First-principles data

Li6Ho(BO3)3 [P21/c], interstitial H | DFT-HSE06 (remark: 4f levels left out) | (+/−) thermodynamic transition level above the valence band edge: 3.69 eV | (+/−) thermodynamic transition level below the conduction band edge: 2.90 eV